First-principles data

formula, space group, theory, result
Hf6AuIn, Pm-3, r²SCAN, energy above hull 44 meV/atom; cohesive energy 5.72 eV/atom; states at Fermi level 0.90 per eV per atom; unenhanced Sommerfeld coefficient 16.96 mJ/(mol K²); density 13.77 g/cm³; formation energy with spin-orbit coupling -0.235 eV/atom
Mg2ZrPd, #63, r²SCAN, energy above hull 79 meV/atom; cohesive energy 3.63 eV/atom; states at Fermi level 0.61 per eV per atom; unenhanced Sommerfeld coefficient 5.80 mJ/(mol K²); density 5.16 g/cm³
Mo2Pd4Pt3, #2, r²SCAN, energy above hull 62 meV/atom; cohesive energy 5.14 eV/atom; states at Fermi level 0.71 per eV per atom; unenhanced Sommerfeld coefficient 15.03 mJ/(mol K²); density 14.79 g/cm³; formation energy with spin-orbit coupling -0.170 eV/atom
Mo2Cr4Zn3C3, #15, r²SCAN, energy above hull 88 meV/atom; cohesive energy 4.38 eV/atom; states at Fermi level 0.52 per eV per atom; unenhanced Sommerfeld coefficient 14.8 mJ/(mol K²); density 7.43 g/cm³
LaMgSn2, #121, r²SCAN, energy above hull 11 meV/atom; cohesive energy 3.67 eV/atom; states at Fermi level 0.16 per eV per atom; unenhanced Sommerfeld coefficient 1.56 mJ/(mol K²); density 6.05 g/cm³; formation energy with spin-orbit coupling -0.628 eV/atom
Tl9AmSe6, #87, r²SCAN+rVV10, energy above hull 11 meV/atom; cohesive energy 3.14 eV/atom; states at Fermi level 0.09 per eV per atom; unenhanced Sommerfeld coefficient 3.5 mJ/(mol K²); density 9.27 g/cm³; formation energy with spin-orbit coupling -0.583 eV/atom
Rb3K2As4, #12, r²SCAN+rVV10, energy above hull 3 meV/atom; cohesive energy 2.41 eV/atom; states at Fermi level 0.24 per eV per atom; unenhanced Sommerfeld coefficient 5.22 mJ/(mol K²); density 3.47 g/cm³
ScZr5In2, Pbam, r²SCAN, energy above hull 18 meV/atom; cohesive energy 4.95 eV/atom; states at Fermi level 0.95 per eV per atom; unenhanced Sommerfeld coefficient 17.92 mJ/(mol K²); density 6.80 g/cm³